| compound | symmetry | functional | remark | net moment [μB/formula unit] |
|---|---|---|---|---|
| Ni7Co12Li2 | P-3m1, No. 164 | r2SCAN | the magnetic order is undecided | 25.55 |
| Lu2(CN2)3 | C2/m | r2SCAN | - | 0.00 |